DFT results

compound & space group & functional & calculated energy gap of the non-polar reference [eV] \\
\hline
Na$_6$MnS$_4$ & P6$_3$mc & DFT (r2SCAN) & 2.49 \\